Computed values

Task: estimate the r2SCAN meta-GGA result for Ca2Co2GaC (space group Immm).
Answer: E above hull 60 meV per atom, E_coh per atom 4.22 eV per atom, DOS at the Fermi level 0.44 per eV per atom, band-structure Sommerfeld coefficient γ_band 6.18 mJ/(mol K²) and density 4.35 g/cm^3

Task: estimate the r2SCAN meta-GGA result for ZrRhIrAl (space group F-43m).
Answer: E above hull 66 meV per atom, E_coh per atom 6.46 eV per atom, DOS at the Fermi level 0.65 per eV per atom, band-structure Sommerfeld coefficient γ_band 6.16 mJ/(mol K²), density 10.89 g/cm^3 and E_form (SOC) -0.992 eV per atom

Q: What does r²SCAN+U give for CaLaCoNbO6 (space group Pc)?
A: The isochoric heat capacity CV at T = 50 K is 31 J/(mol K), the isochoric heat capacity CV at T = 100 K is 88 J/(mol K), the isochoric heat capacity CV at T = 200 K is 165 J/(mol K), the isochoric heat capacity CV at T = 298 K is 201 J/(mol K), the isochoric heat capacity CV at T = 600 K is 235 J/(mol K) and the isochoric heat capacity CV at T = 1000 K is 244 J/(mol K).

Q: What does r2SCAN meta-GGA give for Ba6Rh2PtAg (space group R3)?
A: The E above hull is 77 meV per atom, the E_coh per atom is 3.47 eV per atom, the DOS at the Fermi level is 0.71 per eV per atom, the band-structure Sommerfeld coefficient γ_band is 16.7 mJ/(mol K²), the density is 5.64 g/cm^3 and the E_form (SOC) is -0.288 eV per atom.

Task: estimate the PBEsol+DMFT result for TiPt2Ga (space group P6_3/mmc).
Answer: linear specific heat coefficient γ 5.564 mJ/(mol K²)

Q: What does r²SCAN, harmonic, at constant volume give for LiMg3Zn (space group Cmcm)?
A: The r2SCAN harmonic phonon heat capacity at 298 K is 114.0 J/(mol K).

Task: estimate the r2SCAN meta-GGA result for HfMnIn5 (space group P4/mmm).
Answer: E above hull 73 meV per atom, E_coh per atom 3.16 eV per atom, DOS at the Fermi level 0.35 per eV per atom, band-structure Sommerfeld coefficient γ_band 5.74 mJ/(mol K²), density 8.64 g/cm^3 and E_form (SOC) -0.079 eV per atom

Q: What does r2SCAN meta-GGA give for Ca3Ni4Si4 (space group I-43m)?
A: The E above hull is 8 meV per atom, the E_coh per atom is 4.57 eV per atom, the DOS at the Fermi level is 0.60 per eV per atom, the band-structure Sommerfeld coefficient γ_band is 15.5 mJ/(mol K²) and the density is 4.25 g/cm^3.